According to linear response in r2SCAN, hexagonal Ba3Ga2Al3 intermetallic [No. 194] has an electron-phonon coupling λ in r2SCAN of 0.61.